Calculated properties

Within r2SCAN with HSE06 band edges, F on O's site in Bi6SeO12 (R-3) (site 18f at 0.04 0.16 0.89, in equilibrium with the phases into which the crystal would decompose) (remark: further charges may be stable) is found to have a defect formation energy E^f for a mid-gap Fermi level of -0.19 eV.

Within r2SCAN+rVV10, tetragonal zirconium dihydride (101) deposited on fcc gold(111) is found to have an ideal work of separation of 2.23 J/m², a minimum distance across the interface d<sub>min</sub> of 2.36 Å and a ΔΦ (ZrH<sub>2</sub> relative to Au) of -1.30 eV.

Within r2SCAN, Ba2Zr7O16 (R-3) is found to have an electronic part of the relative permittivity (ε<sub>el</sub>) of 4.60, a lattice contribution to the permittivity ε<sub>latt</sub> of 17.6, an index of refraction (n) of 2.14, a linear birefringence of 0.060, a R (below E<sub>g</sub>) of 0.132 and an α<sub>el</sub> of 42.9 Å³ per formula unit.

Within r2SCAN, orthorhombic VIr is found to have a lowest optical phonon frequency at Γ (imaginary shown as negative) of 121.8 1/cm.

rhombohedral In<sub>2</sub>NP (R3m) (pressurized to 8 GPa) was studied in vdW-DF3-opt2, where its mean atomic volume equals 18.9 Å³ per atom.

Within PBEsol, triclinic ZnInGaSe<sub>2</sub>STe (P1) is found to have a lowest optical phonon frequency at Γ (imaginary shown as negative) of 62.88 1/cm.

Within PBEsol, monoclinic ordered Na<sub>0.5</sub>Li<sub>0.5</sub>CaSb<sub>0.25</sub>As<sub>0.25</sub>P<sub>0.5</sub> (Pm) is found to have a bulk modulus of 37 GPa.

Within r2SCAN+U, hulsite (Fe<sub>3</sub>O<sub>2</sub>(BO<sub>3</sub>)) is found to have a single-crystal elastic constant C46 of 2.8 GPa.